At the rev-vdW-DF2 level, Bi4Te3 in R-3m shows a unit cell volume (hexagonal axes, 42 atoms) of 1472 Å³. According to DFT-r2SCAN, Nb2O5 in C2/m has a conventional cell volume (14 atoms) of 187.2 Å³. According to DFT-r2SCAN, TiWO4 in Pmmm has a unit-cell volume of 130.9 Å³ and a number of formula units Z of 2. According to PET-OMat-S (machine-learned potential), CoPdGeSi in Pmn2_1 has a cell volume V (Z = 2) of 113.3 Å³. According to HSEsol, LaCo in P21/m has a volume of the conventional unit cell (4 atoms) of 88.77 Å³. At the DFT-HSE06 level, GaScMgSe4 in P222 shows a unit-cell volume of 193.4 Å³, a number of atoms in the cell of 7 and a volume per atom of 27.62 Å³. According to DFT-PBEsol, MoHfSi in Pnma has a unit cell volume (Z = 4) of 194.1 Å³. At the SevenNet-0 (machine-learned potential) level, ZrWC in P3m1 shows a unit cell volume (Z = 1) of 43.79 Å³.